DFT results

With DFT (r2SCAN), we obtain for monoclinic Cu1 Mg1 O12 P4 (C2/c) a shortest P–O bond length of 1.47 Å, a shortest Cu–O bond length of 1.93 Å and a shortest Mg–O bond length of 2.00 Å. With PET-OMat-S (machine-learned potential), we obtain for tetragonal Cd1 S1 Se4 Zn4 (I-4m2) a bulk modulus of 55 GPa. With hybrid DFT (HSE06), we obtain for the Sb 3d5/2 XPS peak of zinc-blende GaSb (F-43m) a binding energy relative to the valence band maximum of 525.01 eV. With DFT (r2SCAN), we obtain for tetragonal As2 Mg1 Pd7 (I4/mmm) a real relative permittivity (n² − k²) at 633 nm of -7.2 and an Im(ε) at 633 nm of 20. With DFT (r2SCAN), we obtain for monoclinic As4 Ca3 Ni2 (C2/m) a Ca-3d N(EF) per eV per Ca atom of 0.18, a Ni-3d N(EF) per eV per Ni atom of 0.67, an As-4s N(EF) per eV per As atom of 0.020 and an As-4p N(EF) per eV per As atom of 0.35. With hybrid DFT (HSE06), we obtain for monoclinic Ge3 Sb1 Te6 (P21/m) a bandgap calculated with spin–orbit coupling (SOC) of 0.00 eV. With DFT (r2SCAN), we obtain for tetragonal ordered SrS0.5Te0.5 (P4/mmm) (remark: without LO-TO splitting) a highest Γ-point phonon frequency of 170 1/cm. With r²SCAN, against HSE06's band edges, we obtain for S-site P in trigonal Cu1 Ga1 S4 Sr1 Zn1 (P31) a min(ET − EV, EC − ET) for the deepest defect level of 1.04 eV, an acceptor level above the VBM of 1.04 eV, a classical capture barrier of 2.02 eV and an acceptor-related photoluminescence band maximum ħω_max of 1.46 eV. Calculations on triclinic C17H23NO4 (P1) with r²SCAN+rVV10 yield a modulus of rigidity (G) of 7.5 GPa, an E-modulus of 19.4 GPa, a lateral contraction ratio ν of 0.28, a ρ of 1.42 g/cm³, a bulk modulus −V(∂P/∂V) of 14.5 GPa and an elastic anisotropy (universal index) of 0.70. Calculations on interstitial Cl in O-Ga glass (40 at.% Ga, balance O) (avg. over sites) with hybrid DFT (HSE06) (remark: this method missed its lab check; a learned potential made the glass) yield an ε_vert(0→-1) − E_VBM of 3.21 eV and a vertical charge transition level below the CBM, charge 0 to -1 of 0.54 eV. With hybrid DFT (HSE06), we obtain for Ti-site W in tetragonal Cu2 Ge4 Hf1 Ti1 (P4mm) (1 out of 4) a ΔE_sub of 1.5 eV. With r²SCAN+rVV10, we obtain for the (001) surface of CdZnMnTe3 (Imm2) (remark: may be polar) a surface formation energy of 1.3 J/m2. With DFT (r2SCAN), we obtain for orthorhombic Co1 Ga6 Ni5 (Immm) a net magnetic moment μ of 0.0 μ_B/atom. With r²SCAN with HSE06 band edges, we obtain for C-site K in 4H-SiC (Wyckoff position 2b at (1/3, 2/3, 0.44), growth conditions that minimize the defect formation energy) (remark: further charges may be stable) an E_f(q = +3, EF = E_VBM) of 7.35 eV, an E_f(q = +2, EF = E_VBM) of 8.38 eV, an E_f(q = +1, EF = E_VBM) of 9.95 eV, an E_f(q = 0, EF = E_VBM) of 12.25 eV, an E_f(q = -1, EF = E_VBM) of 14.85 eV and an E_f(q = -2, EF = E_VBM) of 17.74 eV. With DFT (r2SCAN), we obtain for trigonal Ce1 Cs1 F6 Na1 (P-31c) a 5p orbital population per Cs atom (occupied states) of 6.0, a barycentre of the filled part of the Cs 5p band referenced to the valence band edge Ev of -3.81 eV, a 5d orbital population per Ce atom (occupied states) of 1.2, a barycentre of the filled part of the Ce 5d band referenced to the valence band edge Ev of -1.62 eV, a 4f orbital population per Ce atom (occupied states) of 0.8 and a barycentre of the filled part of the Ce 4f band referenced to the valence band edge Ev of -0.65 eV. Calculations on BaSrPt2Ge6 (Amm2) (-1.5% uniaxial strain along [001]) with PET-MAD-S 1.6 (machine-learned potential) yield a lowest optical phonon frequency at Γ (imaginary shown as negative) of 65.61 1/cm.